Within r2SCAN+rVV10, C5FeS5 (C2/c) is found to have a d_min(Fe–first shell) of 1.768 angstrom and a distance from iron to the furthest atom in its first coordination sphere of 1.787 angstrom.